Calculated properties

With r²SCAN, we obtain for a dilute Mn solute in lacunar spinel GaNb4S8 (remark: it replaces Nb) an impurity moment μ_imp of 4.2 Bohr magnetons.